Computed values

| Compound | Symmetry | System | Method | m<sub>e</sub>* [mₑ] |
|---|---|---|---|---|
| Cs2Pa(BO3)2 | R-3m | - | r2SCAN | 2.30 |
| tetragonal SrSnO3 | I4/mcm | +3% biaxial strain in the (001) plane, other dimensions held | HSE06 | 0.26 |